At the DFT (r2SCAN) level, Hf3TiO8 (space group R-3m) (pressurized to 4 GPa) shows a reciprocal of the direction-averaged inverse hole effective mass of 0.736 m₀.
At the MVS level, Ga3Al5PAs7 (space group R3m) shows a reciprocal of the direction-averaged inverse hole effective mass of 0.345 m₀.
At the r2SCAN+rVV10 level, TiW2O8 (space group P-3m1) (cell parameters taken from ZrW2O8) shows a reciprocal of the direction-averaged inverse hole effective mass of 3.936 m₀.
At the DFT (PBEsol) level, BaCa3O4 (space group P4/mmm) shows a reciprocal of the direction-averaged inverse hole effective mass of 0.742 m₀, a Hill-averaged shear modulus G_H of 56.14 GPa, a VRH-averaged elastic modulus E of 140.8 GPa, a C11 of 171.9 GPa and a C12 of 63.78 GPa.